Simulation summary

Within r²SCAN+rVV10, Rb3Ce2US6 (space group C2/m) is found to have an energy above the hull (EAH) of 0.0 meV per atom, a cohesive energy per atom of 4.97 eV per atom, a theoretical density of 4.56 g/cm^3 and a spin-orbit-corrected formation energy per atom of -1.994 eV per atom.
ordered In1.5Al0.5Se3 (space group R3) (biaxially strained by +0.75% in the (0001) plane) was studied in DFT (r2SCAN), where its total energy per atom referenced to zero strain equals 1.182 meV per atom and its mean in-plane normal stress in the tension-positive convention equals 1.014 GPa.
Within DFT (r2SCAN), La and Ta on each other's sites in weberite-type La3TaO7 (space group Cmcm) (charge: 0) is found to have a site-exchange energy for two neighboring atoms of 2.30 eV.
Zr2Si(001) (I4/mcm)/NaF(100) (Fm-3m) was studied in r²SCAN+rVV10, where its shortest interatomic distance across the interface equals 2.33 Å and its dipole-induced potential shift at the interface equals 3.11 eV.
Within r²SCAN+rVV10, C14H14N2O2S (space group P-1) is found to have an energy above the hull (EAH) of 237 meV per atom, a cohesive energy per atom of 4.92 eV per atom and a theoretical density of 1.46 g/cm^3.
Within r²SCAN+rVV10, Fr2PaCl6 (space group P-3m1) is found to have a local magnetic moment on Pa of 0.92 μ_B.
CuHgMn2O6 (space group C2/m) was studied in r²SCAN+U shifted to the HSE06 gap, where its calculated offset of the absorption onset above the band gap equals 0.82 eV, its E_onset (direct absorption, α = 10/μm) equals 3.65 eV, its direct optical absorption coefficient α at λ = 589 nm equals 0.00 per μm and its theoretical maximum power conversion efficiency of a 0.5 μm thick solar cell from direct absorption equals 4.4 %.
Within r²SCAN shifted to the HSE06 gap + spin-orbit coupling, RbPbLaBr6 (space group P-31c) is found to have a refractive index in the long-wavelength limit of 1.82, an electronic part of the relative permittivity (εel) of 3.32, a n at 589 nm of 1.87, a long-wavelength birefringence of 0.038, a birefringence at a wavelength of 589 nm of 0.045 and an Abbe number of 23.